At the DFT (PBEsol) level, EuSe2 in I4/mcm shows a spin moment per Eu atom of 6.65 μ_B.